Calculated properties

Zr6CAs in R-3 by r²SCAN+SOC → atomic volume 20.3 Å³/atom
ordered BaGe1.5Si0.5 in Fmmm by r2SCAN → real permittivity ε′ at 633 nm -0.81, imaginary permittivity ε″ at 633 nm 13
Ni9Ir2Zn in P-3m1, (10-10) slab by r2SCAN → γ_surf 2.32 J m⁻²
SrAuAs in P-6m2, on the lattice of SrAuP by PBEsol (remark: without LO-TO splitting) → top zone-centre optical mode 223 cm^-1
CdSiAsP in Cc, (20-1) slab by band alignment in G0W0 (on r²SCAN's bands) → surface G0W0 ionization potential 5.93 eV, G0W0 electron affinity of the most stable surface 4.01 eV
NiPt3 in Imm2 by r2SCAN → ε2 at 0.5 eV excluding the intraband (Drude) term 147, ε2 at 0.75 eV excluding the intraband (Drude) term 83, ε2 at 1 eV excluding the intraband (Drude) term 53, ε2 at 1.25 eV excluding the intraband (Drude) term 35, ε2 at 1.5 eV excluding the intraband (Drude) term 31, ε2 at 2 eV excluding the intraband (Drude) term 21
KPbIF2 in Cmcm by r2SCAN → ΔE_hull 0.0 meV atom⁻¹, cohesive energy (E_coh) 3.59 eV per atom, density 5.47 g/cm3, formation energy with SOC -2.177 eV per atom
Cr3Co2SiC in Fd-3m, (100) slab by PBEsol → E_vac − EF 4.21 eV
InGa5N5Sb in P3m1, P(N) center (site 3 of 5), substituted fraction x = 1/15 by r2SCAN → energy of substitution 1.16 eV
Sc2Zr2Cu in I4/mmm by TM (remark: doubtful: it includes the strain energy of another functional's geometry) → formation energy from the elements -0.06 eV per atom
SrPdPt3B in P6/mmm by r2SCAN → ε2 at 0.5 eV excluding the intraband (Drude) term 61, ε2 at 0.75 eV excluding the intraband (Drude) term 51, ε2 at 1 eV excluding the intraband (Drude) term 34, ε2 at 1.25 eV excluding the intraband (Drude) term 33, ε2 at 1.5 eV excluding the intraband (Drude) term 29, ε2 at 2 eV excluding the intraband (Drude) term 19
PdPtBi6 in R-3 by r²SCAN+rVV10 → ρλ product along the least favorable axis 17.3 ×10⁻¹⁶ Ω m²
Ba2LaNbO6 in C2/m, +2% [100] uniaxial strain, lateral dimensions fixed by HSE06 → mean NN distance 2.181 Å, distance from lanthanum to the closest atom in its first coordination shell 2.385 Å, maximum distance from La to its first-shell neighbors 2.429 Å
Ga2TeS2 in I41md, Te(i) center, defect formation energy minimized over growth conditions by r²SCAN+rVV10 with HSE06 band edges (remark: further charges may be stable) → formation energy (charge +4, Fermi level at VBM) 1.49 eV, formation energy (charge +3, Fermi level at VBM) 0.75 eV, formation energy (charge +2, Fermi level at VBM) 0.58 eV, formation energy (charge 0, Fermi level at VBM) 1.53 eV, formation energy (charge -1, Fermi level at VBM) 4.20 eV, formation energy (charge -2, Fermi level at VBM) 6.92 eV
Hf4IrGa3 in Pmm2 by r2SCAN → hyperbolic window width 0.00 eV, mean interband ε″ (800–2500 nm) 41
ZnSi7P2 in P-4m2 by HSE06 → theoretical band gap 0.85 eV